ordered TaGe₀.₅Si₁.₅ [No. 99] by r2SCAN => modulus of elasticity in shear 148 GPa, Young's modulus (Y) 350 GPa